Calculated properties

Ti2SiAsTe2 [P-4m2]
functional: LDA
unit cell volume: 116.9 Å³
number of formula units Z: 1
volume per atom: 19.48 Å³

ZnAl2Se4 [I-4]
functional: PET-OMAD-S (machine-learned potential)
unit cell volume: 329.4 Å³
number of atoms in the cell: 14